Calculations on p-type carriers in CaP₃ (P1̄) with r²SCAN+SOC (remark: The undoped crystal's own electrons and holes change the coefficient by 10 μV/K or more up to 10¹⁹ per cm³ at 300 K, up to 10²⁰ at 600 K and up to 10²⁰ at 900 K, and the second set's often at heavier doping and lower temperature too. Those values, of which some even have their sign reversed, hang on the gap, and on giving electrons and holes the same relaxation time. r2SCAN usually makes a gap too narrow. HSE06 gives these bands a gap of 0.33 eV) yield a Seebeck coefficient at 600 K (doping 1e+18 per cm³) of 8 μV/K, a Seebeck coefficient at 600 K (doping 1e+19 per cm³) of 63 μV/K, a Seebeck coefficient at 600 K (doping 1e+20 per cm³) of 154 μV/K and a Seebeck coefficient at 600 K (doping 1e+21 per cm³) of 56 μV/K.
Calculations on p-type carriers in BaZn₂Sb₂ (Pnma) with r²SCAN+SOC (remark: The undoped crystal's own electrons and holes change the coefficient by 10 μV/K or more up to 10¹⁹ per cm³ at 300 K, up to 10²⁰ at 600 K and up to 10²⁰ at 900 K, and the second set's often at heavier doping and lower temperature too. Those values, of which some even have their sign reversed, hang on the overlap, and on giving electrons and holes the same relaxation time. r2SCAN can close a real gap. HSE06 gives these bands a gap of 0.05 eV) yield a Seebeck coefficient at 600 K (doping 1e+18 per cm³) of -54 μV/K, a Seebeck coefficient at 600 K (doping 1e+19 per cm³) of -37 μV/K, a Seebeck coefficient at 600 K (doping 1e+20 per cm³) of 89 μV/K and a Seebeck coefficient at 600 K (doping 1e+21 per cm³) of 42 μV/K.
With r²SCAN+SOC, we obtain for electron transport in C₈H₈CaO₈ (P1̄) a Seebeck coefficient at 600 K (doping 1e+18 per cm³) of -672 μV/K, a Seebeck coefficient at 600 K (doping 1e+19 per cm³) of -474 μV/K, a Seebeck coefficient at 600 K (doping 1e+20 per cm³) of -280 μV/K and a Seebeck coefficient at 600 K (doping 1e+21 per cm³) of -110 μV/K.
Calculations on electron transport in Ca₂HfZrN₄ (P2/m) with HSE06+SOC yield a Seebeck coefficient at 600 K (doping 1e+18 per cm³) of -562 μV/K, a Seebeck coefficient at 600 K (doping 1e+19 per cm³) of -365 μV/K, a Seebeck coefficient at 600 K (doping 1e+20 per cm³) of -179 μV/K and a Seebeck coefficient at 600 K (doping 1e+21 per cm³) of -53 μV/K.
Calculations on electron transport in SrTeSe₂ (Pm) with HSE06+SOC yield a Seebeck coefficient at 600 K (doping 1e+18 per cm³) of -462 μV/K, a Seebeck coefficient at 600 K (doping 1e+19 per cm³) of -275 μV/K, a Seebeck coefficient at 600 K (doping 1e+20 per cm³) of -134 μV/K and a Seebeck coefficient at 600 K (doping 1e+21 per cm³) of -60 μV/K.
Calculations on p-type carriers in Rb₂ScSi₄O₁₀F (I4/m) with HSE06+SOC yield a Seebeck coefficient at 600 K (doping 1e+18 per cm³) of 752 μV/K, a Seebeck coefficient at 600 K (doping 1e+19 per cm³) of 554 μV/K, a Seebeck coefficient at 600 K (doping 1e+20 per cm³) of 355 μV/K and a Seebeck coefficient at 600 K (doping 1e+21 per cm³) of 156 μV/K.
With r²SCAN+SOC, we obtain for electrons in La2HfN2Se2 (I4/mmm) (remark: The undoped crystal's own electrons and holes change the coefficient by 10 μV/K or more up to 10¹⁸ per cm³ at 900 K, and the second set's often at heavier doping and lower temperature too. Those values hang on the gap, and on giving electrons and holes the same relaxation time. r2SCAN usually makes a gap too narrow. HSE06 gives these bands a gap of 1.59 eV) a Seebeck coefficient at 600 K (doping 1e+18 per cm³) of -546 μV/K, a Seebeck coefficient at 600 K (doping 1e+19 per cm³) of -349 μV/K, a Seebeck coefficient at 600 K (doping 1e+20 per cm³) of -161 μV/K and a Seebeck coefficient at 600 K (doping 1e+21 per cm³) of -73 μV/K.
Calculations on electrons in β-Ag2Te (P21/c) with r²SCAN+SOC (remark: The undoped crystal's own electrons and holes change the coefficient by 10 μV/K or more up to 10¹⁹ per cm³ at 300 K, up to 10¹⁹ at 600 K and up to 10²⁰ at 900 K, and the second set's often at heavier doping and lower temperature too. Those values, of which some even have their sign reversed, hang on the overlap, and on giving electrons and holes the same relaxation time. r2SCAN can close a real gap. HSE06 gives these bands a gap of 0.03 eV) yield a Seebeck coefficient at 600 K (doping 1e+18 per cm³) of 2 μV/K, a Seebeck coefficient at 600 K (doping 1e+19 per cm³) of -15 μV/K and a Seebeck coefficient at 600 K (doping 1e+20 per cm³) of -46 μV/K.
With r²SCAN+SOC, we obtain for holes in CsCu2Br3 (Cmcm) a Seebeck coefficient at 600 K (doping 1e+18 per cm³) of 697 μV/K, a Seebeck coefficient at 600 K (doping 1e+19 per cm³) of 499 μV/K, a Seebeck coefficient at 600 K (doping 1e+20 per cm³) of 303 μV/K and a Seebeck coefficient at 600 K (doping 1e+21 per cm³) of 117 μV/K.
Calculations on p-type carriers in GaH₂(BH₄) (C2/c) with HSE06+SOC yield a Seebeck coefficient at 600 K (doping 1e+18 per cm³) of 695 μV/K, a Seebeck coefficient at 600 K (doping 1e+19 per cm³) of 497 μV/K, a Seebeck coefficient at 600 K (doping 1e+20 per cm³) of 301 μV/K and a Seebeck coefficient at 600 K (doping 1e+21 per cm³) of 124 μV/K.
With r²SCAN+SOC, we obtain for p-type carriers in BiCu₂AlSe₄ (I4̄2m) (remark: The undoped crystal's own electrons and holes change the coefficient by 10 μV/K or more up to 10¹⁹ per cm³ at 300 K, up to 10²⁰ at 600 K and up to 10²⁰ at 900 K, and the second set's often at heavier doping and lower temperature too. Those values hang on the gap, and on giving electrons and holes the same relaxation time. r2SCAN usually makes a gap too narrow. HSE06 gives these bands a gap of 0.38 eV) a Seebeck coefficient at 600 K (doping 1e+18 per cm³) of 66 μV/K, a Seebeck coefficient at 600 K (doping 1e+19 per cm³) of 95 μV/K, a Seebeck coefficient at 600 K (doping 1e+20 per cm³) of 220 μV/K and a Seebeck coefficient at 600 K (doping 1e+21 per cm³) of 114 μV/K.
Calculations on p-type carriers in Ca₂RhTaO₆ (P2₁/c) with r²SCAN+SOC (remark: The undoped crystal's own electrons and holes change the coefficient by 10 μV/K or more up to 10¹⁸ per cm³ at 900 K, and the second set's often at heavier doping and lower temperature too. Those values hang on the gap, and on giving electrons and holes the same relaxation time. r2SCAN usually makes a gap too narrow. HSE06 gives these bands a gap of 2.93 eV; The holes are so heavy that they may hop rather than move in bands, which the calculation assumes) yield a Seebeck coefficient at 600 K (doping 1e+18 per cm³) of 833 μV/K, a Seebeck coefficient at 600 K (doping 1e+19 per cm³) of 635 μV/K, a Seebeck coefficient at 600 K (doping 1e+20 per cm³) of 436 μV/K and a Seebeck coefficient at 600 K (doping 1e+21 per cm³) of 240 μV/K.
With r²SCAN+SOC, we obtain for holes in Ba2TiGe2O8 (P4bm) a Seebeck coefficient at 600 K (doping 1e+18 per cm³) of 804 μV/K, a Seebeck coefficient at 600 K (doping 1e+19 per cm³) of 605 μV/K, a Seebeck coefficient at 600 K (doping 1e+20 per cm³) of 406 μV/K and a Seebeck coefficient at 600 K (doping 1e+21 per cm³) of 204 μV/K.
With HSE06+SOC, we obtain for holes in Ti3O3N2 (Cmcm) a Seebeck coefficient at 600 K (doping 1e+18 per cm³) of 570 μV/K, a Seebeck coefficient at 600 K (doping 1e+19 per cm³) of 374 μV/K, a Seebeck coefficient at 600 K (doping 1e+20 per cm³) of 189 μV/K and a Seebeck coefficient at 600 K (doping 1e+21 per cm³) of 72 μV/K.
With r²SCAN+SOC, we obtain for p-type carriers in Ba₁₀(PO₄)₆S (P3̄) (remark: The holes are so heavy that they may hop rather than move in bands, which the calculation assumes) a Seebeck coefficient at 600 K (doping 1e+18 per cm³) of 738 μV/K, a Seebeck coefficient at 600 K (doping 1e+19 per cm³) of 540 μV/K, a Seebeck coefficient at 600 K (doping 1e+20 per cm³) of 340 μV/K and a Seebeck coefficient at 600 K (doping 1e+21 per cm³) of 129 μV/K.
With r²SCAN+SOC, we obtain for p-type carriers in γ-Ca₂SiO₄ (Pnma) a Seebeck coefficient at 600 K (doping 1e+18 per cm³) of 781 μV/K, a Seebeck coefficient at 600 K (doping 1e+19 per cm³) of 582 μV/K, a Seebeck coefficient at 600 K (doping 1e+20 per cm³) of 384 μV/K and a Seebeck coefficient at 600 K (doping 1e+21 per cm³) of 188 μV/K.